Computed values

1T-CrTe2 [P-3m1]; DFT-LDA; unit cell volume (Z = 1) 70.11 Å³